DFT results

Crystal & Symmetry & Functional & Density of states at the Fermi level [per eV per atom] \\
\hline
Y6PtSb2 & P-62m & r2SCAN+rVV10 & 0.58 \\
Ba2Rh2In3 & C2/m & r²SCAN & 0.42 \\
Al$_4$PdGe & No. 141 & r²SCAN & 0.21 \\
HfZrNb14 & Cmmm & r²SCAN & 1.41 \\
BaMg6In2 & P4/mmm & r²SCAN & 0.36 \\
V14MoAl & Cmmm & r²SCAN & 1.01 \\
La2Pt3InSn4 & P-4m2 & r²SCAN & 0.34 \\
Fe$_4$Ti$_3$Ge$_4$ & No. 71 & r²SCAN & 0.53 \\